First-principles data

When cubic MgTe in F-43m is calculated with r2SCAN, the unit cell volume is 269.6 Å³ and the number of formula units Z is 4.
We ran HSE06 on fcc NpH2 (remark: not the ground state; doubtful: the cells may be in different spin or electronic states, so their differences needn't come from the stated change) and found that its unit cell volume is 139.9 Å³ and its number of atoms in the cell is 12.